DFT results

Within r²SCAN, Ga1 Ge1 P1 Sr2 (#11) is found to have a lattice thermal conductivity in its best direction at 300 K by the Boltzmann equation in r2SCAN of 4.26 W/(m K). the lead bismuth telluride PbBiTe4 (#166) (temperature: 300) was studied in r2SCAN+rVV10, where its lattice thermal conductivity in its best direction at 300 K by the Boltzmann equation in r2SCAN equals 1.38 W/(m K), its mean lattice thermal conductivity with one isotope of each element at 300 K by the Boltzmann equation in r2SCAN equals 1.06 W/(m K), its share of the heat-carrying phonons' scattering that is by four-phonon collisions at 300 K by the Boltzmann equation in r2SCAN equals 10.5 % and its free path beyond which half of the heat is carried at 300 K by the Boltzmann equation in r2SCAN equals 13.2 nm. Within r2SCAN+rVV10, zinc-blende InAs (F-43m) is found to have a lattice thermal conductivity in its best direction at 300 K by the Boltzmann equation in r2SCAN of 26.96 W/(m K). Au1 Cu1 Si1 Te4 Zn1 (#82) (temperature: 300) was studied in r2SCAN+rVV10, where its lattice thermal conductivity in its best direction at 300 K by the Boltzmann equation in r2SCAN equals 1.21 W/(m K), its mean lattice thermal conductivity with one isotope of each element at 300 K by the Boltzmann equation in r2SCAN equals 1.09 W/(m K), its share of the heat-carrying phonons' scattering that is by four-phonon collisions at 300 K by the Boltzmann equation in r2SCAN equals 23.0 %, its free path beyond which half of the heat is carried at 300 K by the Boltzmann equation in r2SCAN equals 22.4 nm, its lattice thermal conductivity along a at 300 K by the Boltzmann equation in r2SCAN equals 1.21 W/(m K) and its lattice thermal conductivity along b at 300 K by the Boltzmann equation in r2SCAN equals 1.21 W/(m K).